* LaAuSb₂ in P4/nmm, tetragonal: BEEF-vdW conventional cell volume 216.0 Å³, number of atoms in the cell 8
* Mn₂Pd₃S₆ in Pmma, orthorhombic: DFT-r2SCAN conventional cell volume 468.6 Å³, number of formula units Z 2
* BClBrI in P2₁/m, monoclinic: r²SCAN+D3(BJ) conventional cell volume 262.3 Å³, number of atoms in the cell 8
* ZrTaCoSi₂ in I4̄m2, tetragonal: SevenNet-l3i5 (machine-learned potential) conventional cell volume 159.0 Å³, number of formula units Z 2, volume per atom 15.90 Å³
* Y₂Sc₃N₅ in C2/m, monoclinic: DFT-r2SCAN conventional cell volume (Z = 2) 254.7 Å³
* SrSe₃ in Pc, monoclinic: DFT-PBEsol conventional cell volume 218.6 Å³, number of atoms in the cell 8
* Al2ScInN4 in P4mm: DFT-r2SCAN conventional cell volume 82.93 Å³, number of formula units Z 1
* YMn₁₅Ni₁₆ in Fm3̄m, cubic: DFT-r2SCAN conventional cell volume 1647 Å³, number of atoms in the cell 128
* As2Se3 in Pnma: rVV10 conventional cell volume 515.7 Å³, number of atoms in the cell 20
* Ag₂PbSe₂Te in Cmc2₁, orthorhombic: DFT (LDA) conventional cell volume (Z = 4) 689.1 Å³
* Li₂SiGeO₅ in Cc, monoclinic: SevenNet-0+D3(BJ) (machine-learned potential) conventional cell volume (36 atoms) 432.3 Å³
* BeZnS₂ in Pna2₁, orthorhombic: r²SCAN+D3(BJ) conventional cell volume (16 atoms) 264.9 Å³
* Fe5Co in Cmmm: MEAM (force field) conventional cell volume (Z = 2) 139.5 Å³
* Mg₄ZnSSe₄ in P1, triclinic: DFT-r2SCAN conventional cell volume 247.2 Å³, number of formula units Z 1
* Mn₃Sn in P6₃/mmc, hexagonal: DFT-PBEsol conventional cell volume (8 atoms) 106.0 Å³
* HfO2 in C2/m: DFT-HSE06 conventional cell volume 257.6 Å³, number of atoms in the cell 18, volume per atom 14.31 Å³
* Hf₃TaSi₈ in C222, orthorhombic: DFT-PBE conventional cell volume (Z = 2) 379.9 Å³, volume per atom 15.83 Å³
* Zr₂AuNiCu₂In₂ in P4̄m2, tetragonal: DFT-r2SCAN conventional cell volume (Z = 1) 135.0 Å³, volume per atom 16.87 Å³
* In7N3As3Sb in Imm2: DFT-HSE06 conventional cell volume 637.8 Å³, number of atoms in the cell 28, volume per atom 22.78 Å³
* HfPd₃ in Pm3̄m, cubic: DFT-PBEsol conventional cell volume (4 atoms) 61.64 Å³
* SrCaAu₂F₈ in I422, tetragonal: SevenNet-0 (machine-learned potential) conventional cell volume 376.6 Å³, number of formula units Z 2
* CoZn₇ in Fm3̄m, cubic: DFT-r2SCAN conventional cell volume 425.0 Å³, number of atoms in the cell 32
* MoCu₂Al in P4mm, tetragonal: DFT (LDA) conventional cell volume 50.70 Å³, number of formula units Z 1
* CuC₂N₂S₂ in P1̄, triclinic: r²SCAN+rVV10 conventional cell volume 116.9 Å³, number of formula units Z 1